r2SCAN+rVV10 gives Cl6NaTa (P21/c, No. 14) a formation energy relative to the convex hull of 0.0 meV per atom, a cohesive energy (E_coh) of 3.96 eV/atom, a volumetric mass density of 3.44 g cm⁻³ and a formation energy E_f calculated with spin–orbit coupling (SOC) of -1.791 eV/atom. Measurements on Cl6NaTa (phase not stated) find a formation enthalpy of -1288.6 kJ/mol (single crystal, 298 K).
r²SCAN predicts that Pt2AuAl (P4/mmm) (on the lattice of Pt2CuAl) has a DOS near EF (about ±0.2 eV) of 0.190 states/eV per atom.
r²SCAN predicts that Al7Ba2Mg (P-4m2, No. 115) has an atomic volume of 24.4 Å^3/atom.
r²SCAN predicts that Ni2SnY2 (Immm, No. 71) has an optical reflectivity R at 450 nm of 47 %, an optical reflectivity R at 550 nm of 54 %, an optical reflectivity R at 633 nm of 53 % and an optical reflectivity R at 650 nm of 53 %.
GGA-PBEsol predicts that OTaV7 (I-4m2, No. 119) has a B0 of 218 GPa.
r²SCAN gives the BaLaPt2Zn2(10-11) surface (P-3m1, No. 164) (top layer a half-occupied layer of Ba, then Zn) a vacuum work function of 2.85 eV.
r2SCAN with HSE06 band edges gives S on Se's site in RhPSe (P213) (in the growth that favours it most) a defect formation energy E^f for a mid-gap Fermi level of 0.23 eV.
r²SCAN predicts that the (112) surface of Hf4CuSi4 (C2/m) (ending in Si over HfSi) has a specific surface energy of 1.87 J m-2.
r²SCAN gives Mn2V9 (C2/m, No. 12) an avg. Im ε_inter for λ from 800 to 2500 nm of 43.
r2SCAN with spin–orbit coupling gives Cl10PTa (P-1, No. 2) a spin splitting of the valence band of 0.00 meV, a spin-splitting parameter α of the valence band of 0.00 eV Å, a spin-splitting energy ΔE (CB) of 0.00 meV and a CB spin-splitting coefficient α of 0.00 eV Å.
r²SCAN predicts that Ba8HMg4Sr (I4/m, No. 87) has a 5p-projected electron count per Ba site in the occupied bands of 6.0, an occupied Ba 5p band center relative to the Fermi level of -14.56 eV, a 1s-projected electron count per H site in the occupied bands of 1.7 and an occupied H 1s band center relative to the Fermi level of -4.22 eV.
HSE gives Sr6SnGe2 (Immm) a computed bandgap of 0.00 eV.
r2SCAN+rVV10 predicts that BrLuTe (Pmmn, No. 59) has an energy of exfoliation of 13.5 meV/Å², an exfoliation energy of 55 meV per atom and a single-layer ionization energy (IE) of 5.51 eV.
r²SCAN predicts that Eu3O16V4Y (C222, No. 21) has a net magnetization of 0.64 T.
r2SCAN+DMFT at 600 K with J = 1.05 eV and a fixed double counting predicts that As6Co4Fe2K3 (C2/m, No. 12) (j: 1.05, double counting: fixed, kelvin: 600) has a spectral weight on magnetic ions normalised to the total at the poorer edge of the DMFT energy gap, assigned 0 if there is no gap or a broad band sets it of 0.00 %.
r2SCAN+rVV10 with HSE06 band edges gives a tin-site vacancy (V_Sn) in chalcopyrite MgSb2Sn (at the chemical potential limit most favorable to the defect) (remark: further charges may be stable) a defect formation energy E^f for a mid-gap Fermi level of 1.55 eV.
HSE06+BSE predicts that CsF5K2Rb2 (C2/m, No. 12) has a binding energy of the first direct exciton of 1.300 eV, an energy of the first bright exciton of 6.466 eV and a n at 589 nm including e–h interaction of 1.499.
r²SCAN predicts that Ca2MnIr3Ga4 (P-4m2) has a mean Bader atomic volume of calcium of 13.2 Å3, a mean Bader atomic volume of manganese of 14.3 Å3, a mean Bader atomic volume of iridium of 26.4 Å3 and a mean Bader atomic volume of gallium of 15.5 Å3.
r2SCAN+rVV10 gives Ag2S4SiTe (P1, No. 1) an electric field gradient Vzz at Si of 1.32 ×10²¹ V/m², an asymmetry parameter of the electric field gradient at Si of 0.93, an electric field gradient Vzz at Te of -108 ×10²¹ V/m² and an asymmetry parameter of the electric field gradient at Te of 0.10.
r2SCAN+rVV10 gives Ta2MoTe6 (C2/m) an Im ε_inter at ħω = 0.5 eV of 32, an Im ε_inter at ħω = 0.75 eV of 15, an Im ε_inter at ħω = 1 eV of 9.5, an Im ε_inter at ħω = 1.25 eV of 6.9, an Im ε_inter at ħω = 1.5 eV of 5.4 and an Im ε_inter at ħω = 2 eV of 9.5.
r2SCAN with HSE06 band edges gives lithium-site magnesium (Mg_Li) in GeLi2S4Sr (I-42m, No. 121) (at the chemical potential limit most favorable to the defect) (remark: further charges may be stable) a defect formation energy E^f for a mid-gap Fermi level of 0.38 eV.
r²SCAN gives Cr4TiZr (P-3m1, No. 164) a B0 of 120 GPa.
r2SCAN+D4 gives Hf3Te2Ti (P4mm, No. 99) an atomic volume of 24.1 Å^3/atom.
HSE gives Ba2LaO6Ta (C2/m, No. 12) (+1% uniaxial deformation along [100], cell otherwise fixed) a computed smallest valence-to-conduction band gap at the same k-point of 5.145 eV.
r²SCAN gives CaRh2Sn2 (P4/nmm, No. 129) an electric field gradient Vzz at Ca of 0.69 ×10²¹ V/m², an asymmetry parameter of the electric field gradient at Ca of 0.00, a Ca quadrupolar coupling constant CQ (absolute value) of 0.677 MHz and a highest nuclear quadrupole resonance frequency of calcium of 0.145 MHz.
r²SCAN predicts that GdPS (Pnma) has a B0 of 83 GPa.
MACE-MPA-0 (machine-learned potential) predicts that Al5TiZn2 (C2/m, No. 12) ((010) plane strained biaxially by +1%) (remark: doubtful) has an E_strain of 1.223 meV per atom and a mean in-plane stress σ∥ (positive = tensile) of 1.253 GPa.
r²SCAN gives La6C2NSe3 (C2/m) an elastic modulus c11 of 140 GPa, an elastic modulus c12 of 59.8 GPa, an elastic modulus c13 of 59.6 GPa, an elastic modulus c22 of 141 GPa, an elastic modulus c23 of 59.9 GPa and an elastic modulus c33 of 154 GPa.
r2SCAN+rVV10 predicts that Rb2NaTaS4 (P-1) has a NN Ta–S separation of 2.25 angstrom, a NN Na–S separation of 2.73 angstrom and a NN Rb–S separation of 3.25 angstrom.
r²SCAN gives CsCuSe (Cmcm, No. 63) (+2.4% uniaxial strain parallel to [100]) an ε(0) of 7.2.
HSE predicts that BaF4Sr (I41/amd, No. 141) has an electronic contribution to the dielectric constant of 2.16, a refractive index n of 1.47, an optical birefringence of 0.002, a reflectivity below the band gap of 0.036 and an αel of 7.18 Å³ per formula unit.
TM gives B2CuLa2N2Rh (P-4m2, No. 115) an atomic volume of 13.6 Å^3/atom.